First-principles data

[r2SCAN+rVV10] In₂ZnTe₂Se₂ in P1, triclinic: S_vib(50 K) = 52.5 J/(mol K), S_vib(100 K) = 124.6 J/(mol K), S_vib(200 K) = 227.5 J/(mol K), S_vib(298 K) = 293.3 J/(mol K), S_vib(600 K) = 413.0 J/(mol K), S_vib(1000 K) = 501.9 J/(mol K)
[r2SCAN] RhLi₆KO₆ in R3̄m, rhombohedral: E above hull = 0.0 meV atom⁻¹, atomization energy per atom = 4.06 eV/atom, DOS at EF = 0.20 per eV per atom, bare Sommerfeld coefficient = 6.4 mJ/(mol K²), theoretical density = 3.44 g/cc
[r2SCAN+rVV10, harmonic] Ag₂BaGeS₄ in I222, orthorhombic: upper-to-lower edge frequency ratio of the lowest phonon band gap (r2SCAN, 1 if no gap) = 1.29, zero-point energy EZP from r2SCAN phonons = 32.1 meV atom⁻¹, vibrational contribution to the entropy at 298 K using the r²SCAN functional = 298.4 J/(mol K)
[r2SCAN+rVV10] BiGaIn in P2₁/m, monoclinic: E above hull = 83 meV atom⁻¹, atomization energy per atom = 2.69 eV/atom, DOS at EF = 0.42 per eV per atom, bare Sommerfeld coefficient = 2.94 mJ/(mol K²), theoretical density = 8.41 g/cc, ΔEf with SOC = 0.066 eV/atom
[r2SCAN, harmonic] Pd₃Ti₂ in Cmcm, orthorhombic: upper-to-lower edge frequency ratio of the lowest phonon band gap (r2SCAN, 1 if no gap) = 1, zero-point energy EZP from r2SCAN phonons = 28.7 meV atom⁻¹, vibrational contribution to the entropy at 298 K using the r²SCAN functional = 177.0 J/(mol K)
[r2SCAN] Heusler InCu₂La: S_vib(50 K) = 35.6 J/(mol K), S_vib(100 K) = 85.2 J/(mol K), S_vib(200 K) = 148.0 J/(mol K), S_vib(298 K) = 186.4 J/(mol K), S_vib(600 K) = 255.6 J/(mol K), S_vib(1000 K) = 306.4 J/(mol K)
[first-order quasi-harmonic phonons in HSE06 (with r2SCAN's k-mesh correction)] NiTiB in Cmcm, orthorhombic: coefficient of linear thermal expansion αL at 300 K, averaged over directions (HSE06 hybrid functional) = 8.0 ppm/°C, linear expansion coefficient α averaged over 300–1000 K with the HSE06 hybrid functional = 9.2 ppm/°C, HSE06 Grüneisen parameter γ at 300 K = 1.65, HSE06 thermal pressure coefficient at 300 K = 5.14 MPa/K, B_Reuss at 300 K from HSE06 = 212.1 GPa, heat capacity at constant pressure at 300 K by HSE06 = 59.4 J/(mol K)
[r2SCAN] RhTl₂F₈ in C2/m, monoclinic: E above hull = 70 meV atom⁻¹, atomization energy per atom = 3.39 eV/atom, DOS at EF = 0.22 per eV per atom, bare Sommerfeld coefficient = 5.6 mJ/(mol K²), theoretical density = 7.25 g/cc, ΔEf with SOC = -1.850 eV/atom
[r2SCAN] V₃S₄ in P6₃/m, hexagonal: E above hull = 47 meV atom⁻¹, atomization energy per atom = 4.95 eV/atom, DOS at EF = 0.15 per eV per atom, bare Sommerfeld coefficient = 2.52 mJ/(mol K²), theoretical density = 3.62 g/cc
[PBEsol+DMFT at 600 K with a fixed double counting] Mn₃VTiZr in P3̄m1, trigonal: DMFT magnetic-ion character of the band-edge states (lesser of the two edge values, 0 if there is no gap or a broad band defines it) = 0.00 %, electronic heat capacity coefficient by DMFT = 41.4 mJ/(mol K²)
[r2SCAN+U] BaLaMnNbO6 in P1: constant-volume heat capacity (Cv, 50 K) = 42 J/(mol K), constant-volume heat capacity (Cv, 100 K) = 102 J/(mol K), constant-volume heat capacity (Cv, 200 K) = 173 J/(mol K), constant-volume heat capacity (Cv, 298 K) = 206 J/(mol K), constant-volume heat capacity (Cv, 600 K) = 236 J/(mol K), constant-volume heat capacity (Cv, 1000 K) = 245 J/(mol K)
[r2SCAN+U] Ni2MnGeO6 in R3: S_vib(50 K) = 4 J/(mol K), S_vib(100 K) = 23 J/(mol K), S_vib(200 K) = 87 J/(mol K), S_vib(298 K) = 151 J/(mol K), S_vib(600 K) = 298 J/(mol K), S_vib(1000 K) = 418 J/(mol K)
[PBEsol+DMFT] Ir₅Ru in Cmmm, orthorhombic: γ = 13.068 mJ/(mol K²)
[r2SCAN] Au₄Cr in I4/m, tetragonal: E above hull = 0.0 meV atom⁻¹, atomization energy per atom = 3.52 eV/atom, DOS at EF = 0.25 per eV per atom, bare Sommerfeld coefficient = 2.95 mJ/(mol K²), theoretical density = 16.35 g/cc, ΔEf with SOC = -0.089 eV/atom
[r2SCAN+rVV10] BiYSe₃ in R3m, rhombohedral: constant-volume heat capacity (Cv, 50 K) = 54.5 J/(mol K), constant-volume heat capacity (Cv, 100 K) = 95.0 J/(mol K), constant-volume heat capacity (Cv, 200 K) = 116.0 J/(mol K), constant-volume heat capacity (Cv, 298 K) = 120.5 J/(mol K), constant-volume heat capacity (Cv, 600 K) = 123.5 J/(mol K), constant-volume heat capacity (Cv, 1000 K) = 124.5 J/(mol K)
[r2SCAN] Pt₈Ti in I4/mmm, tetragonal: constant-volume heat capacity (Cv, 50 K) = 84.6 J/(mol K), constant-volume heat capacity (Cv, 100 K) = 165.6 J/(mol K), constant-volume heat capacity (Cv, 200 K) = 207.0 J/(mol K), constant-volume heat capacity (Cv, 298 K) = 216.0 J/(mol K), constant-volume heat capacity (Cv, 600 K) = 222.3 J/(mol K), constant-volume heat capacity (Cv, 1000 K) = 224.1 J/(mol K)
[r2SCAN] Sc₄P₃Te in P6₃/mmc, hexagonal: E above hull = 1 meV atom⁻¹, atomization energy per atom = 5.23 eV/atom, DOS at EF = 0.20 per eV per atom, bare Sommerfeld coefficient = 3.68 mJ/(mol K²), theoretical density = 4.10 g/cc, ΔEf with SOC = -1.663 eV/atom
[r2SCAN+rVV10] Tl3Sc3PaS8 in R-3m: constant-volume heat capacity (Cv, 50 K) = 120 J/(mol K), constant-volume heat capacity (Cv, 100 K) = 228 J/(mol K), constant-volume heat capacity (Cv, 200 K) = 321 J/(mol K), constant-volume heat capacity (Cv, 298 K) = 348 J/(mol K), constant-volume heat capacity (Cv, 600 K) = 368 J/(mol K), constant-volume heat capacity (Cv, 1000 K) = 372 J/(mol K)
[PBEsol+DMFT] Mn₃CrMo₄ in P4/mmm, tetragonal: γ = 88.08 mJ/(mol K²)
[r2SCAN] ordered Sr₀.₂₅Ca₀.₇₅Zn₂ in R3m, rhombohedral: E above hull = 57 meV atom⁻¹, atomization energy per atom = 1.89 eV/atom, DOS at EF = 0.53 per eV per atom, bare Sommerfeld coefficient = 3.75 mJ/(mol K²), theoretical density = 4.99 g/cc
[PET-OMAD-S (machine-learned potential)] marcasite FeTe₂, P = 1.5 GPa: lowest zone-center optical phonon frequency (negative if imaginary) = 103.7 cm⁻¹, mean linear thermal expansivity at 300 K = 9.186 ppm/°C, overall Grueneisen parameter (T = 300 K) = 1.576, isobaric heat capacity Cp at T = 300 K = 70.98 J/(mol K), standard entropy at 298.15 K = 95.85 J/(mol K) [experimental value: FeTe2 (Pnnm) at ambient pressure: heat capacity 17.6 cal/(mol K) (298 K), standard entropy 100.3 J/(mol K) (298 K)]
[r2SCAN] Ir₂CaSi₂ in P4/nmm, tetragonal: E above hull = 53 meV atom⁻¹, atomization energy per atom = 6.10 eV/atom, DOS at EF = 0.41 per eV per atom, bare Sommerfeld coefficient = 4.85 mJ/(mol K²), theoretical density = 9.54 g/cc, ΔEf with SOC = -0.955 eV/atom
[PBEsol+DMFT] Cu₃Co₅ in R3̄m, rhombohedral, biaxial ε∥ = +2.25%, (0001) plane: γ = 188.24 mJ/(mol K²)
[PBEsol+DMFT] TiHf₃Se₅Te₃ in P3m1, trigonal: γ = 5.17 mJ/(mol K²)
[PBEsol] HfS₂ in Fd3̄m, cubic: lowest zone-center optical phonon frequency (negative if imaginary) = 50.90 cm⁻¹, mean linear thermal expansivity at 300 K = 9.505 ppm/°C, overall Grueneisen parameter (T = 300 K) = 0.770, isobaric heat capacity Cp at T = 300 K = 68.31 J/(mol K), standard entropy at 298.15 K = 90.09 J/(mol K)
[r2SCAN, harmonic, at constant volume] SnZr₂ in P6₃/mmc, hexagonal: harmonic heat capacity CV at 298 K (r2SCAN) = 71.4 J/(mol K)
[r2SCAN+rVV10] amorphous As49Te30Se21 (remark: a learned potential made the glass): S_vib at T = 300 K = 5.29 k_B per atom, zero-point energy per atom = 23.7 meV atom⁻¹
[PBEsol+DMFT] TiCoCu2 in P4/mmm: γ = 22.720 mJ/(mol K²)
[PBEsol+DMFT] D022 Ni₃V in I4/mmm, tetragonal: γ = 7.568 mJ/(mol K²)
[r2SCAN+rVV10] GaLa₄Te₂Se in P2/m, monoclinic: E above hull = 19 meV atom⁻¹, atomization energy per atom = 5.13 eV/atom, DOS at EF = 0.50 per eV per atom, bare Sommerfeld coefficient = 9.36 mJ/(mol K²), theoretical density = 6.26 g/cc, ΔEf with SOC = -1.670 eV/atom
[r2SCAN] Fe₂ScCP in Cmcm, orthorhombic: E above hull = 72 meV atom⁻¹, atomization energy per atom = 5.48 eV/atom, DOS at EF = 0.25 per eV per atom, bare Sommerfeld coefficient = 2.95 mJ/(mol K²), theoretical density = 5.49 g/cc
[PET-OMAD-S (machine-learned potential)] HfNH in F4̄3m, cubic: lowest zone-center optical phonon frequency (negative if imaginary) = 430.0 cm⁻¹, mean linear thermal expansivity at 300 K = 6.793 ppm/°C, overall Grueneisen parameter (T = 300 K) = 1.697, isobaric heat capacity Cp at T = 300 K = 42.51 J/(mol K), standard entropy at 298.15 K = 44.94 J/(mol K)